Crystal  Symmetry  Method  DOS within ~0.2 eV of E$_{F}$ [states/eV per atom]  Isotropic shear modulus μ (Hill approximation) [GPa]  VRH-averaged elastic modulus E [GPa]  Elastic tensor component C$_{11}$ [GPa]  Elastic tensor component C$_{12}$ [GPa]  Elastic tensor component C$_{13}$ [GPa]
ZnHfBi  P4/nmm  DFT (PBEsol)  0.439  38.64  99.38  111.3  57.88  56.04